* CaOsN3 (Cmcm): r2SCAN average DOS within approximately ±0.2 eV of the Fermi level 0.418 states/eV per atom
* SrSn4Se6 (P1, No. 1): r²SCAN+rVV10 upper limit on the depth of the polar energy well 45.6 meV atom⁻¹, E_nonpolar − E_polar 45.6 meV atom⁻¹